DFT results

Formula & observed & Theory & Remark & Result \\
\hline
Ni (111)/cubic ZrO₂ (111) & Ni on ZrO2: Schottky barrier for holes = 3.76 eV (single crystal, (001) face, yttria-stabilised substrate, 0.5 monolayer Al at interface, XPS); Ni on ZrO2 (cubic): Schottky barrier for electrons = 2.04 eV (single crystal, (001) face, yttria-stabilised, about 0.5 monolayer Al at interface, from gap 5.80 eV minus hole barrier, XPS) & r2SCAN+rVV10 with HSE06 band edges & this method failed a lab check: a barrier's change between two metals on one substrate & Ec − EF at the interface 1.48 eV; EF − Ev at the interface 3.51 eV \\
Zr(0001) on B2O3(01−11) (trigonal boria structure) & - & r2SCAN+rVV10 with HSE06 band edges & - & Ec − EF at the interface 3.23 eV \\
SrSn (010)/MgO (100) & - & r2SCAN+rVV10 with HSE06 band edges & this method failed a lab check: a barrier's change between two metals on one substrate & Ec − EF at the interface 1.84 eV; EF − Ev at the interface 4.86 eV \\
NiAs (10-10)/BaS (100) & - & r2SCAN+rVV10 with HSE06 band edges & this method failed a lab check: a barrier's change between two metals on one substrate & Ec − EF at the interface 1.59 eV; EF − Ev at the interface 1.48 eV \\
TiSi₂ (111) [Fddd]/SrNb₂O₆ (011) & - & r2SCAN+rVV10 with HSE06 band edges & this method failed a lab check: a barrier's change between two metals on one substrate & Ec − EF at the interface 0.52 eV; EF − Ev at the interface 3.99 eV \\
Mo (110)/SrSnO₃ (010), lattice match 3 & - & r2SCAN+rVV10 with HSE06 band edges & this method failed a lab check: a barrier's change between two metals on one substrate & Ec − EF at the interface 0.184 eV; EF − Ev at the interface 3.39 eV \\
Nb (100)–ML MoSi₂N₄ interface & - & r2SCAN+rVV10 with HSE06 band edges & this method failed a lab check: a barrier's change between two contacts, against spectra & Ec − EF at the interface -0.0475 eV; EF − Ev at the interface 2.42 eV \\
CoAl/c-BN (001) Schottky contact & - & r2SCAN with HSE06 band edges & this method failed its lab check & Ec − EF at the interface 2.66 eV; EF − Ev at the interface 3.13 eV \\
Cu (111)–B-type pentoxide-structured Ta₂O₅ (111) interface & - & r2SCAN+rVV10 with HSE06 band edges & - & Ec − EF at the interface 0.97 eV \\
Fm-3m NbC(100) on R-3m MgCN2(01-12) & - & r2SCAN+rVV10 with HSE06 band edges & this method failed a lab check: a barrier's change between two metals on one substrate & Ec − EF at the interface 2.00 eV; EF − Ev at the interface 3.02 eV \\
ZrPd₃/ZnO (0001) Schottky contact & - & r2SCAN with HSE06 band edges & this method failed its lab check & Ec − EF at the interface -1.09 eV; EF − Ev at the interface 3.58 eV \\
Mo₃Ga (110)/MgWO₄ (010) & - & r2SCAN+rVV10 with HSE06 band edges & this method failed a lab check: a barrier's change between two metals on one substrate & Ec − EF at the interface 0.448 eV; EF − Ev at the interface 4.37 eV \\
Ti₃Cu₄/CdS (000-1) Schottky contact & - & r2SCAN with HSE06 band edges & this method failed its lab check & Ec − EF at the interface 0.32 eV; EF − Ev at the interface 1.84 eV \\
YIr₂ (110)/GaSb (110) & - & r2SCAN+rVV10 with HSE06 band edges & this method failed a lab check: a barrier's change between two metals on one substrate & Ec − EF at the interface 0.503 eV; EF − Ev at the interface 0.112 eV \\
IrSi/InGaAs₂ (001) Schottky contact & - & r2SCAN with HSE06 band edges & this method failed a lab check: a barrier's change between two contacts on one III–V crystal; this method failed a lab check: a barrier's change between two nitrides or other such compounds on Si or Ge & Ec − EF at the interface 0.00417 eV; EF − Ev at the interface 0.515 eV \\
Fe (110)–rhombohedral perovskite-structured LaAlO₃ (10−10) interface & - & r2SCAN+rVV10 with HSE06 band edges & - & Ec − EF at the interface 1.73 eV \\
YSn3 on GaN(10-10) & - & r2SCAN with HSE06 band edges & this method failed its lab check & Ec − EF at the interface 1.09 eV; EF − Ev at the interface 2.06 eV \\
CoSi/Si (100) Schottky contact, with segregated P & - & r2SCAN with HSE06 band edges & this method failed its lab check & Ec − EF at the interface 0.52 eV; EF − Ev at the interface 0.60 eV \\
La on GaSb(001) & - & r2SCAN with HSE06 band edges & this method failed a lab check: a barrier's change between two contacts on one III–V crystal; this method failed a lab check: a barrier's change between two nitrides or other such compounds on Si or Ge & Ec − EF at the interface 0.0491 eV; EF − Ev at the interface 0.488 eV \\
monolayer SnS2 on Cu3Au(111) & - & r2SCAN+rVV10 with HSE06 band edges & the sheet didn't stay whole; this method failed a lab check: a barrier's change between two contacts, against spectra & Ec − EF at the interface 0.222 eV; EF − Ev at the interface 2.241 eV \\
LaPd₃ (111)/LaYO₃ (110), lattice match 2 & - & r2SCAN+rVV10 with HSE06 band edges & this method failed a lab check: a barrier's change between two metals on one substrate & Ec − EF at the interface 3.14 eV; EF − Ev at the interface 3.22 eV \\
TaSb₂ (10-1)/YI₃ (0001) & - & r2SCAN+rVV10 with HSE06 band edges & this method failed a lab check: a barrier's change between two metals on one substrate & Ec − EF at the interface 1.42 eV; EF − Ev at the interface 1.96 eV \\
Bi (0001)–ML MoSe₂ interface & - & r2SCAN+rVV10 with HSE06 band edges & this method failed a lab check: a barrier's change between two contacts, against spectra & Ec − EF at the interface 0.272 eV; EF − Ev at the interface 1.533 eV \\
P6/mmm LaCu2(10-11) on P21/c Ca3WO6(10-1) & - & r2SCAN+rVV10 with HSE06 band edges & this method failed a lab check: a barrier's change between two metals on one substrate & Ec − EF at the interface 0.47 eV; EF − Ev at the interface 4.15 eV \\
Ti₂O₃ (11-20)/MgO (100) & - & r2SCAN+rVV10 with HSE06 band edges & this method failed a lab check: a barrier's change between two metals on one substrate & Ec − EF at the interface 2.45 eV; EF − Ev at the interface 4.24 eV \\
Os/AlSb (001) Schottky contact & - & r2SCAN with HSE06 band edges & this method failed a lab check: a barrier's change between two contacts on one III–V crystal; this method failed a lab check: a barrier's change between two nitrides or other such compounds on Si or Ge & Ec − EF at the interface 0.93 eV; EF − Ev at the interface 0.64 eV \\
Fm-3m NbN(100) on Cmce Ba2PdF6(100) & - & r2SCAN+rVV10 with HSE06 band edges & this method failed a lab check: a barrier's change between two metals on one substrate & Ec − EF at the interface 1.22 eV; EF − Ev at the interface 2.81 eV \\
amorphous Si2Tm2O7 on 4H-SiC & - & r2SCAN with hybrid band edges & a learned potential made the glass; this method failed a lab check: barrier for electrons; 4f levels left out & conduction-band offset ΔEc (barrier for electrons) 1.522 eV \\
TiRu (110)/Cu₃NbS₄ (110) & - & r2SCAN+rVV10 with HSE06 band edges & this method failed a lab check: a barrier's change between two metals on one substrate & Ec − EF at the interface 0.709 eV; EF − Ev at the interface 1.87 eV \\
Ag₃Sn (100)/MgRh₂O₄ (111) & - & r2SCAN+rVV10 with HSE06 band edges & this method failed a lab check: a barrier's change between two metals on one substrate & Ec − EF at the interface 1.66 eV; EF − Ev at the interface 1.46 eV \\
I4/mmm SrGa4(112) on F-43m SiC(100) & - & r2SCAN+rVV10 with HSE06 band edges & this method failed a lab check: a barrier's change between two metals on one substrate & Ec − EF at the interface 0.20 eV; EF − Ev at the interface 2.03 eV \\
4H-SiC channel with an a-Si₀.₈Sc₀.₂O₁.₉ dielectric & - & r2SCAN with hybrid band edges & a learned potential made the glass; this method failed a lab check: barrier for electrons & conduction-band offset ΔEc (barrier for electrons) 2.89 eV \\